| crystal | space group | case | theory | remark | result |
|---|---|---|---|---|---|
| CaP | P-62m | calcium vacancy, at (0.64, 0, 0.5), Wyckoff 3g, synthesis conditions most conducive to this defect | r2SCAN with HSE06 band edges | further charges may be stable | defect formation energy ΔHD,q (q = -2, EF = EV) 2.76 eV |
| TaIrZn | P-62m | - | DFT (r2SCAN) | - | L* value 77; a* (CIELAB colour) 1; b* (CIELAB color) -5; CIE 1976 a,b chroma 5 |
| Ba2NiO4 | I4/mmm | - | r2SCAN+U | - | ε2^inter(0.5 eV) 7.7; ε2^inter(0.75 eV) 4.2; ε2^inter(1 eV) 3.6; ε2^inter(1.25 eV) 5.0; ε2^inter(1.5 eV) 5.4; ε2^inter(2 eV) 4.1 |
| SrMn2(PO4)2(100) slab | P-1 | outermost layer Sr, subsurface Mn, from the bulk band edges | hybrid DFT (HSE06) | - | surface ionization energy 6.15 eV |